| crystal | symmetry | case | theory | result |
|---|---|---|---|---|
| Fe4GaHf5 | P4/mmm, no. 123 | - | MACE-MPA-0 (machine-learned potential) | K_0 130 GPa |
| K2Ni2Se5 | C2/c, no. 15 | Se 3d core level, reference: 2H-NbSe2, in space group 194 | r²SCAN | binding energy with respect to E_F 52.96 eV; core-level ΔE_b -0.14 eV; initial-state contribution to the binding energy shift 0.21 eV; relaxation contribution to the binding energy shift -0.35 eV |